First-principles data

We ran r2SCAN meta-GGA on AuGa3La in I4mm and found that its Im ε_inter at ħω = 3 eV is 17 and its Im ε_inter at ħω = 5 eV is 6.9.
We ran r2SCAN meta-GGA on Ca2Ir2Sn3 in C2/m and found that its B_0 is 89 GPa.
When Cd3(CO3)(SeO3)(OH)2 in Pnma is calculated with HSE06 hybrid DFT, the theoretical smallest valence-to-conduction band separation at the same k-point is 4.96 eV and the theoretical band gap with SOC is 4.87 eV.
When Ca2F6Mg in P42/mnm (temperature: 600 K) is calculated with r2SCAN meta-GGA, the a-axis κ_ph within one 100 nm crystallite is 2.5 W/m·K, the intragranular κ_lat along the b axis (grain size 100 nm) is 2.5 W/m·K and the grain-interior phonon thermal conductivity parallel to c at 100 nm grain size is 2.9 W/m·K.
We ran r2SCAN meta-GGA on Mg2STe in R3m and found that its n_o is 2.129 and its refractive index n_c (E ∥ c) is 2.108.
We ran r2SCAN+D4 on the (0001) face of B2C2Li in R-3m and found that its surface energy is 0.2 J/m².
When Co3MnSe4 in P-43m is calculated with r2SCAN meta-GGA, the bulk-to-shear modulus ratio is 1.35, the longitudinal elastic wave velocity (v_l) is 3.47 km/s, the transverse speed of sound is 2.12 km/s, the average sound speed v_avg is 2.34 km/s, the Θ_D is 251 K and the minimum lattice thermal conductivity is 0.56 W/m·K.
We ran r2SCAN meta-GGA on the (010) face of Si4Y3 in Cmcm (outermost layer half a layer of Si, subsurface Y) and found that its out-of-plane displacement of outer silicon atoms (positive away from the slab centre) is -0.53 Å.
We ran r2SCAN meta-GGA on AgHf4In5 in P4/mmm and found that its d_NN(Ag–In) is 2.99 Å, its d_NN(Hf–In) is 3.09 Å and its nearest-neighbour In–In distance is 3.12 Å.
We ran r2SCAN meta-GGA on AuRhSe2 in R-3m and found that its energy offset between the first and second valence bands is 0.00 eV.
When Ga on Zr's site next to Ga on Zr's site in monoclinic ZrO2 in P21/c is calculated with r2SCAN meta-GGA, the pairing energy (energy released on pairing) for (Ga_Zr-Ga_Zr)× from Ga_Zr× + Ga_Zr× is 1.26 eV.
When conduction electrons in N6WZr3 in Cmc21 is calculated with r2SCAN with spin–orbit coupling, the Seebeck coefficient α for a doping density of 1e+18/cm³ at 300 K is -566 μV/K, the Seebeck coefficient α for a doping density of 1e+19/cm³ at 300 K is -369 μV/K, the Seebeck coefficient α for a doping density of 1e+20/cm³ at 300 K is -184 μV/K and the Seebeck coefficient α for a doping density of 1e+21/cm³ at 300 K is -64 μV/K.